{"formula": "Y₂Ir₂Sn", "sg": "Immm", "xc": "r2SCAN meta-GGA", "volume per atom [Å³ per atom]": 22}
{"formula": "Li₄AlCr₃O₈", "sg": "P2/m", "xc": "r²SCAN with spin–orbit coupling", "magnetocrystalline anisotropy constant [MJ/m³]": 0.21, "magnetocrystalline anisotropy (MCA) [meV per magnetic atom]": 0.060}